First-principles data

niobium dioxide (NbO2) in I41/a
functional: r2SCAN shifted to the HSE06 gap
ordinary-ray index of refraction at a wavelength of 589 nm: 3.49
n (E ∥ c, λ = 589 nm): 3.67